First-principles data

With MACE-MPA-0 (machine-learned potential), we obtain for WP₂ (C2/m, #12) a volume of the unit cell (12 atoms) of 178.7 Å³ and a volume per atom of 14.89 Å³.
Calculations on half-Heusler TiPdSn (F-43m) with r2SCAN+rVV10 yield a unit-cell volume (Z = 4) of 232.6 Å³.
With LDA, we obtain for Ba6ZrSnO2 (P4/mmm) a unit-cell volume of 308.0 Å³, a number of formula units Z of 1 and a volume per atom of 30.80 Å³.
Calculations on Li₂H₂OSe (Pm, #6) with LDA yield a unit cell volume (6 atoms) of 68.36 Å³.
Calculations on Sr₂CaGa₂Ge₂ (Immm, #71) with r2SCAN yield a unit cell volume of 370.4 Å³ and a number of formula units Z of 2.
Calculations on Na (Im-3m) with LDA yield a cell volume of 66.70 Å³ and a number of atoms in the cell of 2.
Calculations on Tl₂BaPb₂Te₄ (C2/m, #12) with PET-OMat-S (machine-learned potential) yield a unit cell volume of 707.3 Å³ and a number of atoms in the cell of 18.
With r2SCAN, we obtain for Fr₂TiCl₆ (Fm3̄m, #225) a unit cell volume of 1163 Å³, a number of atoms in the cell of 36 and a volume per atom of 32.31 Å³.
Calculations on Ca3Al2O6 (R-3m) with r2SCAN yield a cell volume V (hexagonal axes, 99 atoms) of 1360 Å³ and a volume per atom of 13.74 Å³.
Calculations on Sn₃C₂Ge (P3m1, #156) with LDA yield a unit cell volume of 111.9 Å³, a number of formula units Z of 1 and a volume per atom of 18.65 Å³.
Calculations on NbMo5PtAg (Pmm2) with r2SCAN yield a unit cell volume of 127.4 Å³ and a number of atoms in the cell of 8.
Calculations on Cs2AgGeBr5Cl (I4mm) with HSE03 yield a volume of the unit cell of 643.7 Å³, a number of atoms in the cell of 20 and a volume per atom of 32.18 Å³.
With PBEsol, we obtain for Li₂BeSi (F4̄3m, #216) a volume of the conventional unit cell (16 atoms) of 185.0 Å³ and a volume per atom of 11.57 Å³.
Calculations on ZnCdSe₂ (P4̄m2, #115) with r2SCAN+D4 yield a unit cell volume of 96.31 Å³ and a number of formula units Z of 1.
Calculations on YTa₂Rh₃ (P4/mmm, #123) with BEEF-vdW yield a cell volume V (Z = 1) of 107.2 Å³.
With r2SCAN+rVV10, we obtain for C₈H₉BrOS (P1̄, #2) a volume of the conventional unit cell (Z = 2) of 403.2 Å³.
Calculations on Li2SrI4 (C2/m) with PET-OMat-S (machine-learned potential) yield a cell volume (Z = 2) of 570.1 Å³ and a volume per atom of 40.72 Å³.
Calculations on Li₂CaMgBr₆ (R3, #146) with vdW-DF yield a unit cell volume (hexagonal axes, 30 atoms) of 843.3 Å³.
With PBEsol, we obtain for Cu₂Bi₂HfO₄SeS (Cmcm, #63) a conventional cell volume (44 atoms) of 641.1 Å³ and a volume per atom of 14.57 Å³.
With r2SCAN+rVV10, we obtain for wurtzite HgS a unit cell volume (Z = 2) of 102.5 Å³.
Calculations on InSbSTe₂ (Pm, #6) with PET-MAD-S 1.6+D3(BJ) (machine-learned potential) yield a volume of the unit cell (Z = 2) of 285.9 Å³.
With HSE06, we obtain for SnSiO₃ (P2₁/c, #14) a unit cell volume (Z = 4) of 322.2 Å³.
Calculations on ReSTe (P6₃mc, #186) with PBE+D3(BJ) yield a unit cell volume (Z = 2) of 119.0 Å³ and a volume per atom of 19.83 Å³.
Calculations on CSi2 (C2/m) with GFN1-xTB (tight binding) yield a volume of the unit cell (Z = 4) of 173.0 Å³.